Simulation summary

triclinic ordered In0.5Ga0.5S (space group P-1)
functional: r2SCAN+rVV10
energy relative to competing phases: 46 meV/atom

rhombohedral SnAg2Li2 (space group R-3m)
functional: r2SCAN meta-GGA
bandwidth of hyperbolic dispersion: 0.00 eV
metric chroma (C*): 24
lightness L*: 85
CIELAB a*: -9
CIELAB yellow-blue coordinate b*: 23
minimum plasma energy over polarizations: 4.93 eV

hexagonal PtSrSb (space group P-6m2), under biaxial strain of +1.5% in the (0001) plane
functional: DFT (PBEsol)
DOS near EF (about ±0.2 eV): 0.467 states/eV per atom
average vF: 6.070 10⁵ m/s
mean in-plane stress σ∥ (positive = tensile): 2.572 GPa

WO2Cl2 (space group Fmm2)
functional: r2SCAN+rVV10
ρ: 4.62 g/cm3
energy relative to competing phases: -17 meV/atom
cohesive energy Ec: 5.16 eV per atom
experiment: WO2Cl2 (phase not stated): density 4.67 g/cm³

cubic PdCaSb(331) slab (space group F-43m)
functional: r2SCAN meta-GGA
γ_surf: 0.8 J/m²

monoclinic ordered CrAs0.5P1.5 (space group Pm)
functional: r2SCAN+rVV10
highest magnetic moment on any atom: 2.25 μ_B
magnetisation μ0M: 0.00 T
energetic preference for ferromagnetism over the lowest-lying alternative ordering: -142 meV per magnetic atom

hexagonal Ru3Hf3Ge2Sb (space group P-62m)
functional: r2SCAN meta-GGA
formation energy: -0.7 eV per atom

monoclinic Sb4O5Br2 (space group P2_1/c)
functional: r2SCAN with independent particles and HSE06's gap, where absorption reaches 1 per μm
remark: by direct transitions alone, 0.52 eV above the indirect gap
threshold energy hν for an absorption coefficient of 1 per micron: 3.77 eV